SevenNet-0 (machine-learned potential) gives MnCs2Cl6 (space group Fm-3m, cubic) a cell volume V (36 atoms) of 1145 Å³. DFT-r2SCAN gives Cr3Ta2Si (space group P6_3/mmc, hexagonal) a unit cell volume (Z = 2) of 162.7 Å³. r2SCAN+rVV10 predicts that Na6MgS4O16 (space group P1, triclinic) has a cell volume of 329.7 Å³ and a number of formula units Z of 1. DFT (LDA) predicts that GaNi6Mn (space group P-6m2, hexagonal) has a unit cell volume of 83.68 Å³ and a number of atoms in the cell of 8. r2SCAN+SOC gives Hf3V4N7 (space group C2/m) a unit cell volume of 285.5 Å³ and a number of formula units Z of 2. rev-vdW-DF2 predicts that Hf2ZrZn3Al6 (space group C2/m) has a unit-cell volume (Z = 2) of 397.9 Å³ and a volume per atom of 16.58 Å³. DFT-PBEsol predicts that AlPt2CaGe (space group P4/nmm, tetragonal) has a cell volume V of 182.0 Å³ and a number of atoms in the cell of 10. MS1 gives SnCd2Mg (space group P4/mmm, tetragonal) a volume of the conventional unit cell (Z = 1) of 89.42 Å³ and a volume per atom of 22.35 Å³. DFT-r2SCAN predicts that ScNbFe3Ge (space group P63mc) has a unit-cell volume of 171.2 Å³ and a number of atoms in the cell of 12. DFT-PBEsol predicts that RbTiO(PO4) (space group Pna21) has a conventional cell volume of 890.9 Å³, a number of formula units Z of 8 and a volume per atom of 13.92 Å³. SevenNet-l3i5 (machine-learned potential) gives LaYSn2 (space group Amm2) a volume of the conventional unit cell of 241.1 Å³ and a number of formula units Z of 2. DFT (LDA) predicts that VZrSi (space group P4/nmm, tetragonal) has a conventional cell volume of 93.35 Å³ and a number of formula units Z of 2. DFT-HSE06 predicts that rock-salt CsF has a volume of the conventional unit cell (8 atoms) of 223.2 Å³. SevenNet-0+D3(BJ) (machine-learned potential) predicts that HgMnSe2 (space group Cm, monoclinic) has a volume of the conventional unit cell (Z = 2) of 217.1 Å³. DFT-r2SCAN gives Cu2Pd9V (space group P4/mmm, tetragonal) a volume of the unit cell of 171.4 Å³ and a number of formula units Z of 1. r2SCAN+rVV10 predicts that Be3BaKP3 (space group P4/nmm, tetragonal) has a unit cell volume of 294.4 Å³ and a number of atoms in the cell of 16.